DFT results

Within r2SCANh, Zn8Ti7SiN16 in P1 is found to have a unit cell volume (Z = 1) of 374.4 Å³. WMoSe₃Te in P3m1 was studied in PET-OMAD-S+D3(BJ) (machine-learned potential), where its unit cell volume equals 237.1 Å³ and its number of formula units Z equals 2.